{"formula": "cubic CuPdRhZr", "sg": "F-43m", "xc": "DFT (r2SCAN)", "computed band gap [eV]": 0.00}
{"formula": "orthorhombic Nb2TaB4", "sg": "Immm", "xc": "DFT (r2SCAN)", "mean Bader basin volume (Ta) [Å³]": 11.5, "mean Bader basin volume (Nb) [Å³]": 12.8, "mean Bader basin volume (B) [Å³]": 8.9}
{"formula": "C12H16Cu3N16O2", "sg": "C2/m", "xc": "r²SCAN+rVV10", "elastic constant (C11) [GPa]": 67.8, "elastic constant (C12) [GPa]": 25.0, "elastic constant (C13) [GPa]": 18.6, "elastic constant (C22) [GPa]": 80.0, "elastic constant (C23) [GPa]": 50.1, "elastic constant (C33) [GPa]": 41.0}
{"formula": "orthorhombic GaIn2Br3", "sg": "Immm", "xc": "r²SCAN+rVV10", "field gradient Vzz (In) [×10²¹ V/m²]": 1.17, "field gradient's asymmetry (In)": 0.85, "quadrupole coupling size (In) [MHz]": 21.9, "highest NQR line (In) [MHz]": 3.42, "field gradient Vzz (Ga) [×10²¹ V/m²]": 1.52, "field gradient's asymmetry (Ga)": 0.23}
{"formula": "monoclinic Co4Fe5Ge(001) surface", "sg": "C2/m", "xc": "DFT (r2SCAN)", "surface energy [J/m2]": 2.47}
{"formula": "triclinic Tc12NaBr25", "sg": "P-1", "xc": "r²SCAN+rVV10", "electron mass within layers [m_e]": 5.4, "electron density of states mass [m_e]": 5.6, "effective density of conduction states at 300 K [per cm³]": 3.3e+20, "distance to the next conduction band [eV]": 0.00, "hole mass [m_e]": 4.1, "hole mass within layers [m_e]": 2.8}
{"formula": "orthorhombic zinc metasilicate (ZnSiO3)", "sg": "Pbca", "xc": "DFT (r2SCAN)", "strongest Raman line [cm-1]": 60, "strongest Raman line percent of area": 18, "strongest Raman line efficiency [×10⁻⁹ per cm per sr]": 28, "total Raman efficiency [×10⁻⁹ per cm per sr]": 160, "mean electronic permittivity": 3.06}
{"formula": "C12H26N8O10Pt", "sg": "P-1", "xc": "r²SCAN+rVV10", "mean Bader basin volume (Pt) [Å³]": 22.4, "mean Bader basin volume (C) [Å³]": 8.4, "mean Bader basin volume (O) [Å³]": 16.1, "mean Bader basin volume (N) [Å³]": 11.9, "mean Bader basin volume (H) [Å³]": 4.5}
{"formula": "GeTa2O6", "sg": "Cc", "xc": "DFT (r2SCAN)", "hole mass (at 44° from the normal to the ab plane) [m_e]": 1.1, "hole mass (at 44° from a) [m_e]": 4.4, "hole mass (along b) [m_e]": 8.7}
{"formula": "tetragonal Zn9Au2Ho", "sg": "I41/amd", "xc": "DFT (r2SCAN)", "energy of formation [eV/atom]": -0.30}
{"formula": "monoclinic Pd2CaSr3", "sg": "C2/m", "xc": "r²SCAN+rVV10", "states at the Fermi level [per eV per atom]": 0.43}
{"formula": "monoclinic Co2Fe3V", "sg": "C2/m", "xc": "DFT (r2SCAN)", "electrons per atom (filled shells, V 3d)": 4.0, "band centre from the Fermi level (filled shells, V 3d) [eV]": -2.47, "electrons per atom (filled shells, Fe 3d)": 6.7, "band centre from the Fermi level (filled shells, Fe 3d) [eV]": -2.84, "electrons per atom (filled shells, Co 3d)": 7.7, "band centre from the Fermi level (filled shells, Co 3d) [eV]": -3.00}
{"formula": "tetragonal double perovskite strontium zinc tungstate", "xc": "DFT-PBEsol", "computed band gap [eV]": 3.01}
{"formula": "HfTi3C2Sb2", "sg": "P3m1", "xc": "DFT (r2SCAN)", "elastic constant (C11) [GPa]": 195, "elastic constant (C12) [GPa]": 150, "elastic constant (C13) [GPa]": 96.6, "elastic constant (C33) [GPa]": 246, "elastic constant (C44) [GPa]": 103, "elastic constant (C14) [GPa]": -3.3}
{"formula": "triclinic C24H44Cu2O10", "sg": "P-1", "xc": "r²SCAN+rVV10", "energy above hull [meV/atom]": 121, "cohesive energy [eV/atom]": 4.43, "density [g/cm³]": 1.42}
{"formula": "tetragonal AlZn2SiPSe4", "sg": "I-4", "xc": "DFT (r2SCAN)", "energy of formation [eV/atom]": -0.73}
{"formula": "monoclinic Ca3Sr5Si4", "sg": "Pm", "xc": "DFT (r2SCAN)", "energy of formation [eV/atom]": -0.52}
{"formula": "orthorhombic Ag8Mg3Ba3", "sg": "Immm", "xc": "DFT (r2SCAN)", "energy of formation [eV/atom]": -0.20}
{"formula": "monoclinic TaCuLi4O6", "sg": "C2", "xc": "hybrid DFT (HSE06)", "computed least direct gap [eV]": 2.98, "computed band gap with spin-orbit coupling [eV]": 2.93}
{"formula": "rhombohedral Zn3HgCdS5", "sg": "R3m", "xc": "DFT (r2SCAN)", "lowest optical phonon at the zone centre (negative if imaginary) [cm⁻¹]": 24.35}
{"formula": "Sc4IrAl3", "sg": "Pmmm", "case": "neutral Al vacancy (next to 6 Al and 8 Sc), 32-atom cell", "xc": "r²SCAN+SOC", "density of states within about 0.4 eV of the Fermi level [states/eV per atom]": 0.445}
{"formula": "calcium carbide-III", "xc": "DFT (r2SCAN)", "field gradient Vzz (Ca) [×10²¹ V/m²]": 1.48, "field gradient's asymmetry (Ca)": 0.91, "quadrupole coupling size (Ca) [MHz]": 1.46, "highest NQR line (Ca) [MHz]": 0.285}
{"formula": "monoclinic Zn2PdCa2", "sg": "C2/c", "xc": "DFT (r2SCAN)", "colour CIELAB (L*)": 86, "colour CIELAB (a*)": 0.00, "colour CIELAB (b*)": 11, "colour CIELAB (C*)": 11}
{"formula": "tetragonal AuMgLaGe2", "sg": "I-4m2", "xc": "DFT (r2SCAN)", "plasma frequency [eV]": 3.55, "rms Fermi velocity [×10⁵ m/s]": 4.29, "resistivity times mean free path [×10⁻¹⁶ Ω m²]": 19.0, "lowest plasma frequency [eV]": 3.07, "highest plasma frequency [eV]": 4.34, "resistivity times mean free path along best axis [×10⁻¹⁶ Ω m²]": 11.9}
{"formula": "monoclinic Cr2K3P3S12", "sg": "P21/c", "xc": "DFT-PBE", "remark": "it relaxed far from the starting structure", "computed least direct gap [eV]": 1.69}
{"formula": "orthorhombic In2IrMg", "sg": "Cmcm", "xc": "DFT (r2SCAN)", "electrons per atom (filled shells, Ir 5d)": 8.4, "band centre from the Fermi level (filled shells, Ir 5d) [eV]": -2.39, "electrons per atom (filled shells, In 5s)": 1.2, "band centre from the Fermi level (filled shells, In 5s) [eV]": -5.94, "electrons per atom (filled shells, In 5p)": 2.3, "band centre from the Fermi level (filled shells, In 5p) [eV]": -3.49}
{"formula": "CrPSe3", "sg": "P21/m", "xc": "r²SCAN+rVV10", "mean electron mass [m_e]": 1.10}
{"formula": "monoclinic ZnSbSe2I", "sg": "C2/m", "xc": "DFT-PBEsol", "volume [Å³/atom]": 25.4}
{"formula": "monoclinic FeSr2SbO6", "sg": "P21/c", "xc": "r²SCAN+U", "electrons per atom (filled shells, O 2p)": 5.2, "band centre from the valence band top (filled shells, O 2p) [eV]": -2.27}
{"formula": "Cu3Ag", "sg": "Imma", "xc": "DFT (r2SCAN)", "interband ε2 (3 eV)": 6.0, "interband ε2 (5 eV)": 5.1}
{"formula": "monoclinic TiGeP2O", "sg": "Cc", "xc": "hybrid DFT (HSE06)", "remark": "doubtful: two programs disagree under PBEsol", "lattice constant b [Å]": 6.730}
{"formula": "orthorhombic Pd5NiHf3Mg3", "sg": "Cmm2", "case": "under 8 GPa pressure", "xc": "PET-MAD-S 1.6 (machine-learned potential)", "volume [Å³/atom]": 15.9}